compound	method	remark	electron barrier [eV]	hole barrier [eV]
C49-TiSi2 on Si(001), with segregated Te	r2SCAN with HSE06 band edges	this method failed its lab check	0.62	0.50
film of TaRu on InAlP2(110)	r2SCAN with HSE06 band edges	this method failed its lab check	1.15	1.09
TiN(100) (Fm-3m) contact to CaSe(100) (Fm-3m)	r2SCAN+rVV10 with HSE06 band edges	this method failed a lab check: a barrier's change between two metals on one substrate	0.22	2.63
Zr(0001) (P63/mmc) contact to Al2O3(100) (C2/m)	r2SCAN+rVV10 with HSE06 band edges	this method failed a lab check: a barrier's change between two metals on one substrate	1.60	5.04
Cu3Al(100) (Pmmn) contact to SiO2(01-11) (P3221)	r2SCAN+rVV10 with HSE06 band edges	this method failed a lab check: a barrier's change between two metals on one substrate	3.41	4.46
Pd(110) (Fm-3m) contact to Tl2BeF4(001) (Pnma)	r2SCAN+rVV10 with HSE06 band edges	this method failed a lab check: a barrier's change between two metals on one substrate	2.75	2.32
Cu3Al(001) (Pmmn) contact to Sr4P2O(110) (I4/mmm)	r2SCAN+rVV10 with HSE06 band edges	this method failed a lab check: a barrier's change between two metals on one substrate	0.79	1.11
film of Sc2Pt on AlN(0001)	r2SCAN with HSE06 band edges	this method failed its lab check	2.69	2.92
Fm-3m Al(100) on Pnma GaO2H(100)	r2SCAN+rVV10 with HSE06 band edges	this method failed a lab check: a barrier's change between two metals on one substrate	0.722	4.80
film of Tm on AlGaN2(0001)	r2SCAN with HSE06 band edges	this method failed its lab check; 4f levels left out	1.53	2.65
Pd20Te7(10-11) (R-3) contact to Cu2MgSiS4(110) (Pmn21), fit 2	r2SCAN+rVV10 with HSE06 band edges	this method failed a lab check: a barrier's change between two metals on one substrate	2.05	1.06
TiN(100) (Fm-3m) contact to CuAlTe2(001) (I-42d)	r2SCAN+rVV10 with HSE06 band edges	this method failed a lab check: a barrier's change between two metals on one substrate	1.08	1.03